Simulation summary

HSE06 gives MoTaV8 in C2/m, No. 12 a density of states N(E) averaged over approximately EF ± 0.2 eV of 1.010 states/eV per atom.

r²SCAN predicts that CuNi2S3 in Fdd2 has an electric field gradient Vzz at Cu of 1.34 ×10²¹ V/m², an electric field gradient asymmetry η at the copper nucleus of 0.23, a Cu NQCC (absolute value) of 7.15 MHz and a max. NQR freq. (Cu) of 3.61 MHz.

r²SCAN gives B2Ni5P in I4/mcm, No. 140 an unscreened intraband plasma energy of 4.13 eV, a minimum Drude plasma frequency over polarization directions of 3.52 eV, a lowest plasmon energy ħω_pl of 22.28 eV, a quasi-static Q_LSPR (−ε1/ε2) at 633 nm of 0.20, a solar absorptivity of the opaque material of 43 % and a visible light transmittance of a 10 nm film of 32 %.

r2SCAN+rVV10 predicts that C28H24N2O2S in C2 has an avg. Bader vol. (C) of 10.6 Å^3, an avg. Bader vol. (H) of 6.4 Å^3, an avg. Bader vol. (O) of 18.5 Å^3, an avg. Bader vol. (N) of 11.0 Å^3 and an avg. Bader vol. (S) of 25.5 Å^3.

LDA gives CuTl5Y in P4/mmm, No. 123 (using the YCuIn5 cell parameters) (remark: doubtful) a density of states N(E) averaged over approximately EF ± 0.2 eV of 0.491 states/eV per atom.

r2SCAN with spin–orbit coupling predicts that Fe9V2Zr in R-3m, No. 166 has a m_orb(V) for M ∥ c of -0.051 μ_B and a V orbital moment for magnetization along the a axis of -0.049 μ_B.

r2SCAN+U predicts that Cs3Fe2F9 in P63/mmc (at 300 K) has a median mean free path of heat carriers of 6.1 nm, a median phonon group velocity (heat-carrying modes) of 1.6 km s⁻¹ and a median relaxation time of heat-carrying phonons of 4.0 ps.

r²SCAN gives B6Ba2O12Sr in R-3c, No. 167 an electron effective mass m* of 0.57 m₀.

r²SCAN predicts that CoNiP2Zr4 in Pm, No. 6 has a Zr 4d partial density of states at the Fermi level per eV per Zr atom of 0.72, a Co 3d partial density of states at the Fermi level per eV per Co atom of 0.65, a Ni 3d partial density of states at the Fermi level per eV per Ni atom of 0.43 and a P 3p partial density of states at the Fermi level per eV per P atom of 0.10.

HSE06 gives ordered Sr0.5Ca0.5GeN2 in I-4, No. 82 a computed energy band gap of 3.9 eV.

r2SCAN+rVV10 gives Ag3GeTe4 in I-42m, No. 121 an optical reflectivity R at 450 nm of 25 %, an optical reflectivity R at 550 nm of 20 %, an optical reflectivity R at 633 nm of 25 % and an optical reflectivity R at 650 nm of 26 %.

r²SCAN gives spinel Co2S4Zn (T/K = 600) a median mean free path of heat carriers of 76 nm, a median phonon group velocity (heat-carrying modes) of 3.4 km s⁻¹ and a median relaxation time of heat-carrying phonons of 18 ps.

r2SCAN+rVV10 predicts that amorphous Zn57Mg20Ga14Al9 oxide (remark: a learned potential made the glass) has an electronic contribution to the dielectric constant of 3.61 and an εs of 12.2.

r2SCAN+rVV10 predicts that a film of RuAl(110) on Zr-terminated CaZrO3(010) (orthorhombic perovskite structure) has an interface spacing of 1.49 Å.

revTPSS predicts that orthoferrite SmFeO3 (remark: in its own antiferromagnetic order; 4f moments left out) has a net spin moment of 0.0 μB/atom. Measurements on SmFeO3 (Pnma) find a saturation moment per atom of 0.0082 μB (orthoferrite, in a saturating field, weak ferromagnetic moment of canted antiferromagnet).

r²SCAN gives interstitial Li diffusion in zinc-blende indium phosphide in F-43m, No. 216 (q = +1) a ΔEm for 3D migration of 0.62 eV.

r2SCAN with spin–orbit coupling predicts that negative charge carriers (e⁻) in N12P6TeZn4 in I-43m, No. 217 has a 300 K Seebeck coefficient when doped to 1e+18 carriers per cubic centimeter of -580 μV K⁻¹, a 300 K Seebeck coefficient when doped to 1e+19 carriers per cubic centimeter of -383 μV K⁻¹, a 300 K Seebeck coefficient when doped to 1e+20 carriers per cubic centimeter of -196 μV K⁻¹ and a 300 K Seebeck coefficient when doped to 1e+21 carriers per cubic centimeter of -58 μV K⁻¹.

r²SCAN gives Co3Si in Fm-3m, No. 225 a formation energy from the elements of -0.3 eV per atom.

r²SCAN predicts that LaPd9Y2 in P4/mmm, No. 123 has an unscreened intraband plasma energy of 4.15 eV, a minimum Drude plasma frequency over polarization directions of 3.72 eV, a lowest plasmon energy ħω_pl of 1.02 eV, a width of the transparent window on the high-energy side of the plasmon of 0.00 eV, a solar absorptivity of the opaque material of 52 % and a visible light transmittance of a 10 nm film of 21 %.

PBEsol predicts that YAuSe2 in R-3m has an electron effective mass m* of 0.30 m₀.

HSE06 with spin–orbit coupling gives negative charge carriers (e⁻) in As2BK3 in C2/c, No. 15 a max. power factor/τ (T = 300 K) of 13 ×10¹⁰ W/(m K² s) and a max. power factor/τ (T = 600 K) of 31 ×10¹⁰ W/(m K² s).

r²SCAN gives titanium dioxide in C2/m, No. 12 (temperature: 300) a largest principal value of the r2SCAN BTE lattice thermal conductivity tensor at 300 K of 10.19 W/m-K, a κL (avg., isotopically pure, 300 K, r2SCAN-BTE) of 7.02 W/m-K, a Γ_4ph/Γ_total of heat-carrying phonons at 300 K (r2SCAN, BTE) of 7.4 %, a MFP below which phonons contribute 50% of κ_lat at 300 K (r²SCAN, BTE) of 48.2 nm, a phononic thermal conductivity κph parallel to the crystallographic a axis at 300 K from the BTE at the r2SCAN level of 2.56 W/m-K and a b-axis lattice thermal conductivity at 300 K from the Boltzmann transport equation with r2SCAN of 10.19 W/m-K. Experimentally, TiO2 (tetragonal) has a thermal conductivity of 8.4 W/(m K) (single crystal, in the basal plane, 298 K).

r²SCAN gives F7Pb2Rh in P21/c, No. 14 a stiffness coefficient c11 of 80.8 GPa, a stiffness coefficient c12 of 50.9 GPa, a stiffness coefficient c13 of 45.3 GPa, a stiffness coefficient c22 of 81.2 GPa, a stiffness coefficient c23 of 54.3 GPa and a stiffness coefficient c33 of 67.4 GPa.

r2SCAN+rVV10 predicts that Zn3PAt3 in Pm has a m*_DOS (electrons) of 0.13 m₀, an effective DOS Nc (T = 300 K) of 1.2e+18 per cm³, an energy difference between the first and second conduction bands of 0.70 eV, a mh of 0.88 m₀, a density-of-states mass md* for holes of 1.3 m₀ and an effective density of states at the valence band edge at 300 K of 3.7e+19 per cm³.

r²SCAN gives the CsCl-type CuGd (111) surface (outermost layer half a layer of Cu, subsurface Gd) an outward shift δz of outer Cu atoms with respect to mid-slab of -0.49 Å.

HSE06 with spin–orbit coupling gives negative charge carriers (e⁻) in β-BaCu4S3 a 300 K Seebeck coefficient when doped to 1e+18 carriers per cubic centimeter of -364 μV K⁻¹, a 300 K Seebeck coefficient when doped to 1e+19 carriers per cubic centimeter of -178 μV K⁻¹ and a 300 K Seebeck coefficient when doped to 1e+20 carriers per cubic centimeter of -54 μV K⁻¹.

PET-OMat-S (machine-learned potential) predicts that MgPb3Te5Zn in R3m, No. 160 has a volume per atom of 31 Å³ per atom.

r2SCAN+U gives MnO24P6Zr4 in R-3, No. 148 a convex hull distance ΔE_hull of 2 meV per atom and a density ρ of 3.30 g/cm^3.

r2SCAN with HSE06 band edges predicts that a N-on-O substitution in As6O24SrZr4 in R-3, No. 148 (18f (0.01, 0.18, 0.09), growth conditions giving the lowest defect formation energy) has a midgap formation energy of 3.73 eV.

r²SCAN gives AlPb2S5Y in Cmc21, No. 36 a formation energy from the elements of -1.3 eV per atom.

r2SCAN+rVV10 gives a neutral vacancy on the Zn sublattice in Mg2P6Se9Zn16 in C222, No. 21 (under zinc-rich conditions) an energy of formation of 1.3 eV.

HSE06 predicts that IrBr3 in P-31m has a computed minimum direct band gap of 2.97 eV, a computed band gap including spin-orbit coupling of 2.74 eV and a computed lowest direct bandgap including spin-orbit interaction of 2.85 eV.